Calculated properties

D024 ZrPd3 in P63/mmc by PET-OMat-S (machine-learned potential) -> unit-cell volume (Z = 4) 261.2 Å³, volume per atom 16.33 Å³
SrSn<sub>2</sub>P<sub>2</sub> in R-3m by HSE06+D3 -> unit cell volume (hexagonal axes) 367.2 Å³, number of formula units Z 3
ThAuGa in P6<sub>3</sub>mc by DFT (r2SCAN) -> volume of the conventional unit cell (6 atoms) 136.7 Å³
NaBrF2 in R-3m by DFT (r2SCAN) -> volume of the unit cell (hexagonal axes) 214.6 Å³, number of formula units Z 3
WMoS<sub>3</sub>Se in P3m1 by MACE-MPA-0+D3(BJ) (machine-learned potential) -> cell volume V 110.4 Å³, number of formula units Z 1, volume per atom 18.40 Å³
MgZn<sub>3</sub>S<sub>2</sub>Se<sub>2</sub> in Pm by SCAN+rVV10 -> cell volume 172.3 Å³, number of formula units Z 1
InAlSe2 in C2/c by r2SCAN+rVV10 -> conventional cell volume (16 atoms) 418.5 Å³
TaIrSi in F-43m by hybrid DFT (HSE06) -> unit cell volume 205.4 Å³, number of atoms in the cell 12
Y<sub>2</sub>Pt<sub>3</sub>Ga<sub>9</sub> in C2/c by DFT (r2SCAN) -> cell volume V (56 atoms) 954.8 Å³
Li<sub>3</sub>Ba<sub>2</sub>NbN<sub>4</sub> in Cc by hybrid DFT (HSE06) -> cell volume V (Z = 4) 620.0 Å³
LiAl(CO<sub>3</sub>)<sub>2</sub> in R-3 by r2SCAN+rVV10 -> cell volume V (hexagonal axes) 255.6 Å³, number of atoms in the cell 30
ordered K<sub>0.5</sub>Rb<sub>0.5</sub>BiF<sub>4</sub> in P2/m by WC -> unit cell volume (12 atoms) 208.5 Å³
URe2C2 in P-3m1 by DFT (r2SCAN) -> conventional cell volume 62.80 Å³, number of atoms in the cell 5
cobalt antimony sulfide in P2<sub>1</sub>3 by DFT (r2SCAN) -> unit-cell volume (12 atoms) 198.5 Å³, volume per atom 16.54 Å³
ordered PdGe<sub>0.5</sub>Si<sub>0.5</sub> in Pmn2<sub>1</sub> by DFT (r2SCAN) -> volume of the unit cell 123.6 Å³, number of atoms in the cell 8
Fe<sub>5</sub>Ni in P4/mmm by hybrid DFT (HSE06) (remark: not the ground state) -> volume of the conventional unit cell (Z = 1) 74.18 Å³